Crystal & Space group & Case & Theory & Remark & Result \\
\hline
MgZrRhGa & F-43m & - & DFT-PBEsol & - & average volume per atom 16.7 Å^3/atom \\
KHg2SnBr8 & P-1 & - & DFT-HSE06 & - & calculated Eg (direct) 0.86 eV; calculated electronic band gap Eg with SOC included 0.82 eV \\
MgCd2Zn3S6 & P3m1 & - & DFT-PBEsol & - & directionally averaged hole effective mass (harmonic mean) 0.524 mₑ; Hill shear modulus 23.38 GPa; isotropic Young's modulus in the Voigt–Reuss–Hill (VRH) scheme 62.85 GPa; elastic tensor component C11 103.3 GPa; elastic tensor component C12 49.01 GPa \\
Y3ONS2 & C2/m & vacant yttrium site (Va_Y), crystallographic site 4i, (x, y, z) = (0.2, 0, 0.67) & DFT-HSE06 & - & trap level Et − Ev (3+/2+) 0.52 eV; trap depth Ec − Et (3+/2+) 2.71 eV; trap level Et − Ev (2+/+) 0.75 eV; trap depth Ec − Et (2+/+) 2.49 eV; trap level Et − Ev (+/0) 1.44 eV; trap depth Ec − Et (+/0) 1.80 eV \\
NbPdZn & Cmcm & - & DFT-r2SCAN & - & Nb 4d PDOS per atom integrated over occupied states 4.4; occupied Nb 4d band center relative to the Fermi level -2.32 eV; Pd 4d PDOS per atom integrated over occupied states 9.4; occupied Pd 4d band center relative to the Fermi level -3.47 eV; Zn 3d PDOS per atom integrated over occupied states 10; occupied Zn 3d band center relative to the Fermi level -7.32 eV \\
KSc6Zr2N9 & P-3m1 & - & DFT-r2SCAN & - & E_f -1.97 eV/atom \\
ordered SnGe0.5Si1.5N4 & R3m & neutral vacant tin site (Va_Sn) (4-fold site), calculated in a cell of 28 atoms & DFT-r2SCAN & - & average outward displacement of the defect's nearest neighbors 0.088 angstrom; greatest distance moved by any host atom 0.136 angstrom \\
AuAlS2 & P2/c & - & DFT-r2SCAN & - & energy above the ground-state hull 53 meV atom⁻¹; cohesive energy of the solid 4.04 eV/atom; ρ_calc 6.36 g/cm³; heat of formation with spin-orbit effects included -0.794 eV/atom \\
Ti5MnIr4 & P4/mmm & - & DFT-r2SCAN & - & DOS at EF with SOC 0.49 per eV per atom; SOC-corrected cohesive energy 6.01 eV/atom \\
Ca2Au2Al & C2/c & - & DFT-r2SCAN & - & Ca-site Vzz 1.94 ×10²¹ V/m²; (Vxx − Vyy)/Vzz at the Ca site 0.69; Ca quadrupolar coupling constant CQ (absolute value) 1.91 MHz; maximum calcium nuclear quadrupole resonance (NQR) frequency 0.389 MHz; Al-site Vzz -1.09 ×10²¹ V/m²; (Vxx − Vyy)/Vzz at the Al site 0.54 \\
Sb2Se3 (antimony selenide) & Fdd2 & electrons & r²SCAN + spin-orbit coupling & The undoped crystal's own electrons and holes change the coefficient by 10 μV/K or more up to 10¹⁹ per cm³ at 600 K and up to 10²⁰ at 900 K, and the second set's often at heavier doping and lower temperature too. Those values hang on the gap, and on giving electrons and holes the same relaxation time. r2SCAN usually makes a gap too narrow. HSE06 gives these bands a gap of 0.39 eV & Seebeck coefficient at 900 K and a carrier concentration of 1e+18 cm⁻³ -40 μV/K; Seebeck coefficient at 900 K and a carrier concentration of 1e+19 cm⁻³ -111 μV/K; Seebeck coefficient at 900 K and a carrier concentration of 1e+20 cm⁻³ -202 μV/K; Seebeck coefficient at 900 K and a carrier concentration of 1e+21 cm⁻³ -91 μV/K \\
CaAl2Te4 & P4/nbm & - & r²SCAN + spin-orbit coupling & - & intrinsic Seebeck coefficient at 900 K with DOS scattering -835 μV/K \\
GaAl2Te3 & C2/m & - & HSE06 + spin-orbit coupling & - & intrinsic Seebeck coefficient at 900 K with DOS scattering 85 μV/K \\
SrSbAs & Pm & 121Sb Mössbauer spectrum & r²SCAN+rVV10 & - & average isomer shift relative to InSb -0.85 mm/s \\
CePuRh2P2 & P-3m1 & - & DFT-r2SCAN & - & shortest Rh–P distance 2.38 angstrom; shortest Pu–P distance 2.96 angstrom; shortest Ce–Rh distance 2.99 angstrom \\
NbN & Fm-3m & - & LAK & doubtful & density of states within about 0.2 eV of the Fermi energy 0.452 states/eV per atom \\